| compound | space group | theory | remark | result |
|---|---|---|---|---|
| awaruite (Ni3Fe) | - | DFT-PBE | - | magnetic moment 4.80 μB/formula unit |
| Cr4AgZnTe4Se4 | Imm2 | HISS | another spin order may be lower | net magnetic moment 11.25 μB/formula unit |